Calculated properties

When a thin (111)-oriented layer of Mn8N (around 8 angstroms thick, outermost manganese swapped out for iron) is calculated with PBEsol+DMFT, the electronic heat capacity coefficient is 138.42 mJ/(mol K²).